Within r²SCAN+rVV10 with HSE06 band edges, Pbcn MgNb2O6(110) on I41/a CaZnF4(001) is found to have a valence band offset ΔE_v (positive if lower in the substrate) of 1.72 eV and a conduction band offset ΔE_c (positive if lower in the substrate) of -0.92 eV.
Within r²SCAN+rVV10 with HSE06 band edges, a ZnGeAs2(110)/SrTe(100) junction is found to have a valence band offset ΔE_v (positive if lower in the substrate) of 0.810 eV and a conduction band offset ΔE_c (positive if lower in the substrate) of -0.367 eV.
Fm-3m LuN(100) on P63/mmc WSe2(0001) was studied in r²SCAN+rVV10 with HSE06 band edges, where its valence band offset ΔE_v (positive if lower in the substrate) equals 0.701 eV and its conduction band offset ΔE_c (positive if lower in the substrate) equals 0.349 eV.
R-3c TeO3(01-12) on Fm-3m LiCl(100) was studied in r²SCAN+rVV10 with HSE06 band edges, where its valence band offset ΔE_v (positive if lower in the substrate) equals -1.95 eV and its conduction band offset ΔE_c (positive if lower in the substrate) equals -6.70 eV.
a CuAlSe2(101)/AgGaS2(101) junction was studied in HSE (remark: not checked against measurements), where its valence band offset ΔE_v (positive if lower in the substrate) equals 0.69 eV and its conduction band offset ΔE_c (positive if lower in the substrate) equals 0.72 eV.
P-4m2 CdZnTe2(112) [zincblende (110)] on P-4m2 InGaSb2(112) [zincblende (110)], fit 2 was studied in HSE (remark: not checked against measurements), where its valence band offset ΔE_v (positive if lower in the substrate) equals -0.78 eV and its conduction band offset ΔE_c (positive if lower in the substrate) equals 0.64 eV.
a CaSe(100)/BaZrN2(001) junction was studied in r²SCAN+rVV10 with HSE06 band edges, where its valence band offset ΔE_v (positive if lower in the substrate) equals 0.121 eV and its conduction band offset ΔE_c (positive if lower in the substrate) equals 0.984 eV.
Within r²SCAN+rVV10 with HSE06 band edges, Fm-3m NaBr(100) on F-43m CdS(100) is found to have a valence band offset ΔE_v (positive if lower in the substrate) of -1.39 eV and a conduction band offset ΔE_c (positive if lower in the substrate) of 1.84 eV.
F-43m AlSb(110) on F-43m ScPdSb(110), fit 2 was studied in r²SCAN+rVV10 with HSE06 band edges, where its valence band offset ΔE_v (positive if lower in the substrate) equals -0.917 eV and its conduction band offset ΔE_c (positive if lower in the substrate) equals 0.237 eV.
Within r²SCAN+rVV10 with HSE06 band edges, a BaBr2(001)/GeSb2Te4(0001) junction is found to have a valence band offset ΔE_v (positive if lower in the substrate) of -1.85 eV and a conduction band offset ΔE_c (positive if lower in the substrate) of 3.11 eV.
Within HSE, a Ga2AsP(112) [zincblende (110)]/Ge(110) junction, coincidence cell 2 (remark: not checked against measurements) is found to have a valence band offset ΔE_v (positive if lower in the substrate) of -0.77 eV and a conduction band offset ΔE_c (positive if lower in the substrate) of 0.28 eV.
P-4m2 AlInP2(112) [zincblende (110)] on Fd-3m Ge(110), fit 2 was studied in r²SCAN+rVV10 with HSE06 band edges (remark: not checked against measurements), where its valence band offset ΔE_v (positive if lower in the substrate) equals -1.29 eV and its conduction band offset ΔE_c (positive if lower in the substrate) equals 0.22 eV.
Within r²SCAN+rVV10 with HSE06 band edges, an InSe(0001) (P63/mmc)/YSF(0001) junction is found to have a valence band offset ΔE_v (positive if lower in the substrate) of 1.06 eV and a conduction band offset ΔE_c (positive if lower in the substrate) of -1.35 eV.
a NbBO4(110)/TeO2(100) junction was studied in r²SCAN+rVV10 with HSE06 band edges, where its valence band offset ΔE_v (positive if lower in the substrate) equals -1.41 eV and its conduction band offset ΔE_c (positive if lower in the substrate) equals -1.23 eV.
Within r²SCAN+rVV10 with HSE06 band edges, an Y2Si2O7(110)/RbHoS2(0001) junction (remark: 4f levels left out) is found to have a valence band offset ΔE_v (positive if lower in the substrate) of -5.24 eV and a conduction band offset ΔE_c (positive if lower in the substrate) of -1.77 eV.
a tetragonal PbTiO3(100)/WS2(0001) junction was studied in r²SCAN+rVV10 with HSE06 band edges, where its valence band offset ΔE_v (positive if lower in the substrate) equals -0.46 eV and its conduction band offset ΔE_c (positive if lower in the substrate) equals 0.90 eV.